With DFT (PBEsol), we obtain for the Cu-Al compound CuAl5 (P-62m) a volume of the conventional unit cell of 91.84 Å³ and a number of formula units Z of 1. Calculations on LuBiAl2O6 (lutetium bismuth aluminum oxide) (P4/mmm) with DFT (PBEsol) yield a unit cell volume (Z = 1) of 101.8 Å³. Calculations on the Sr-Mg-Al compound Sr3Mg2Al4 (C2/m) with DFT (PBEsol) yield a cell volume (18 atoms) of 492.9 Å³ and a volume per atom of 27.38 Å³. Calculations on ScInSe3 (scandium indium selenide) (P2_1/m) with DFT (PBEsol) yield a unit cell volume of 244.4 Å³, a number of atoms in the cell of 10 and a volume per atom of 24.45 Å³.